- AlBa$_{2}$Sn$_{2}$ [Ibam]: r2SCAN interband imaginary permittivity ε″ at 3 eV 13, interband imaginary permittivity ε″ at 5 eV 6.5
- AgAu$_{2}$CaGa$_{2}$ [P$\bar{3}$m1]: r2SCAN interband imaginary permittivity ε″ at 3 eV 8.5, interband imaginary permittivity ε″ at 5 eV 5.5